DFT results

r2SCAN+rVV10 predicts that tetragonal MnGeAsO in #129 has a largest magnetic moment from the spin density integrated over an atomic sphere of 3.08 Bohr magnetons.
r2SCAN+rVV10 predicts that trigonal TiVAt$_6$ in #162 has a largest magnetic moment from the spin density integrated over an atomic sphere of 2.45 Bohr magnetons.